Simulation summary

Compound  Space group  Functional  Thermal expansion at 300 K (a) [ppm/K]  Thermal expansion at 300 K (b) [ppm/K]  Thermal expansion at 300 K (c) [ppm/K]
MgCu2SiS4  Pmn21  DFT-r2SCAN  8.9  12.7  7.1
InAlP2  P-4m2  DFT-r2SCAN  4.0  4.0  4.7